Simulation summary

Within r2SCAN+U+rVV10, Al₂TiCl₈ in P2₁/c, no. 14 is found to have an elastic constant (C46) of 0.3 GPa.

Ba₈Ag₂Zn in C2/m, no. 12 was studied in r2SCAN, where its elastic constant (C11) equals 19.4 GPa, its elastic constant (C12) equals 8.3 GPa, its elastic constant (C13) equals 7.1 GPa, its elastic constant (C22) equals 23.5 GPa, its elastic constant (C23) equals 8.2 GPa and its elastic constant (C33) equals 22.1 GPa.

MnPd₂Zn in I4/mmm, no. 139 was studied in r2SCAN, where its elastic constant (C11) equals 210 GPa, its elastic constant (C12) equals 109 GPa, its elastic constant (C13) equals 132 GPa, its elastic constant (C33) equals 193 GPa, its elastic constant (C44) equals 88.7 GPa and its elastic constant (C66) equals 79.9 GPa.

Within r2SCAN, LaAg₂Al₁₀ in Fmmm, no. 69 is found to have an elastic constant (C44) of 44.9 GPa, an elastic constant (C55) of 29.2 GPa and an elastic constant (C66) of 48.8 GPa.

Within r2SCAN, BiNiTe in Pmn2₁, no. 31 is found to have an elastic constant (C44) of 46.7 GPa, an elastic constant (C55) of 33.1 GPa and an elastic constant (C66) of 33.8 GPa.

Hf₂Pd₉Cu in P4/mmm, no. 123 was studied in r2SCAN, where its elastic constant (C11) equals 236 GPa, its elastic constant (C12) equals 157 GPa, its elastic constant (C13) equals 156 GPa, its elastic constant (C33) equals 230 GPa, its elastic constant (C44) equals 99.2 GPa and its elastic constant (C66) equals 96.3 GPa.

cubic Laves phase HfW₂ was studied in r2SCAN, where its elastic constant (C11) equals 349 GPa, its elastic constant (C12) equals 173 GPa and its elastic constant (C44) equals 114 GPa.

HfTi₄Rh in C2/m, no. 12 was studied in r2SCAN, where its elastic constant (C11) equals 234 GPa, its elastic constant (C12) equals 87.8 GPa, its elastic constant (C13) equals 84.2 GPa, its elastic constant (C22) equals 207 GPa, its elastic constant (C23) equals 104 GPa and its elastic constant (C33) equals 206 GPa.

Within r2SCAN+rVV10 and r2SCAN, CuAlBr₄ in P4̄2c, no. 112 is found to have an elastic constant (C11) of 25.4 GPa, an elastic constant (C12) of 9.5 GPa, an elastic constant (C13) of 17.2 GPa, an elastic constant (C33) of 31.9 GPa, an elastic constant (C44) of 15.9 GPa and an elastic constant (C66) of 8.9 GPa.

Sc₂HfCo₂ in C2/c, no. 15 was studied in r2SCAN, where its elastic constant (C46) equals -7.9 GPa.

Within r2SCAN+U+rVV10, CoW2Cl10 in Cc is found to have an elastic constant (C44) of 5.6 GPa, an elastic constant (C55) of 5.9 GPa, an elastic constant (C66) of 11.2 GPa, an elastic constant (C15) of -0.6 GPa, an elastic constant (C25) of 1.1 GPa and an elastic constant (C35) of 0.8 GPa.

Tm2OsB6 in Pbam was studied in r2SCAN, where its elastic constant (C44) equals 205 GPa, its elastic constant (C55) equals 210 GPa and its elastic constant (C66) equals 232 GPa.

Within r2SCAN, Y₂Ir₄AlSi₃ in P4̄m2, no. 115 is found to have an elastic constant (C11) of 240 GPa, an elastic constant (C12) of 173 GPa, an elastic constant (C13) of 146 GPa, an elastic constant (C33) of 264 GPa, an elastic constant (C44) of 65.1 GPa and an elastic constant (C66) of 75.6 GPa.

Within r2SCAN, LaNiPt₄ in P6/mmm, no. 191 is found to have an elastic constant (C11) of 287 GPa, an elastic constant (C12) of 141 GPa, an elastic constant (C13) of 124 GPa, an elastic constant (C33) of 308 GPa and an elastic constant (C44) of 73.4 GPa.

(NH₄)₂Mn₃(P₂O₇)₂·2H₂O in P2₁/c, no. 14 was studied in r2SCAN+U+rVV10, where its elastic constant (C44) equals 34.7 GPa, its elastic constant (C55) equals 26.7 GPa, its elastic constant (C66) equals 14.3 GPa, its elastic constant (C15) equals 8.6 GPa, its elastic constant (C25) equals 1.2 GPa and its elastic constant (C35) equals 4.4 GPa.

Within r2SCAN, LaRuGe in I4/mmm, no. 139 is found to have an elastic constant (C11) of 171 GPa, an elastic constant (C12) of 50.4 GPa, an elastic constant (C13) of 36.7 GPa, an elastic constant (C33) of 73.4 GPa, an elastic constant (C44) of 20.1 GPa and an elastic constant (C66) of 95.6 GPa.

Within r2SCAN, ScTiN in Pnma, no. 62 is found to have an elastic constant (C44) of 22.7 GPa, an elastic constant (C55) of 5.3 GPa and an elastic constant (C66) of 112 GPa.

Within r2SCAN, Ba₃Pd₂Zn₄ in C2/m, no. 12 is found to have an elastic constant (C11) of 50.1 GPa, an elastic constant (C12) of 34.7 GPa, an elastic constant (C13) of 28.1 GPa, an elastic constant (C22) of 61.5 GPa, an elastic constant (C23) of 33.7 GPa and an elastic constant (C33) of 51.6 GPa.

Within r2SCAN+rVV10, C15H16N2 in P-1 is found to have an elastic constant (C45) of -1.1 GPa, an elastic constant (C46) of 0.7 GPa and an elastic constant (C56) of 0.5 GPa.

Within r2SCAN+rVV10, Ca₈BiSb₅ in I4̄, no. 82 is found to have an elastic constant (C16) of -2.7 GPa.

Within r2SCAN+rVV10 and r2SCAN, RbCu₂TaSe₄ in Ama2, no. 40 is found to have an elastic constant (C44) of 14.7 GPa, an elastic constant (C55) of 12.0 GPa and an elastic constant (C66) of 4.2 GPa.

SrBiO₃ in P2₁/c, no. 14 was studied in r2SCAN, where its elastic constant (C11) equals 185 GPa, its elastic constant (C12) equals 101 GPa, its elastic constant (C13) equals 75.8 GPa, its elastic constant (C22) equals 205 GPa, its elastic constant (C23) equals 74.2 GPa and its elastic constant (C33) equals 203 GPa.

Ba₃Al₂HfO₈ in P3̄m1, no. 164 was studied in r2SCAN, where its elastic constant (C11) equals 222 GPa, its elastic constant (C12) equals 65.2 GPa, its elastic constant (C13) equals 50.6 GPa, its elastic constant (C33) equals 231 GPa, its elastic constant (C44) equals 42.5 GPa and its elastic constant (C14) equals -12.9 GPa.

Zr₄Co₃Ir in Pmmm, no. 47 was studied in r2SCAN, where its elastic constant (C11) equals 225 GPa, its elastic constant (C12) equals 119 GPa, its elastic constant (C13) equals 114 GPa, its elastic constant (C22) equals 237 GPa, its elastic constant (C23) equals 101 GPa and its elastic constant (C33) equals 232 GPa.